Formula	Space group	System	Theory	Remark	Reflectance at 589 nm [%]	Index of refraction at 589 nm	Optical extinction coefficient at a wavelength of 589 nm	Index of refraction at 193 nm	Optical extinction coefficient at a wavelength of 193 nm
Pb2Cd3SnTe6	P3m1	-	PBEsol	-	62.93	4.807	4.260	1.262	2.010
Sr2Ag2AsBi	P3m1	-	r2SCAN	doubtful	44.66	4.705	1.208	1.489	1.654
Hg3ZnSeSTe2	P3m1	2 + 2 superlattice	PBEsol	-	33.07	3.495	0.826	1.625	2.015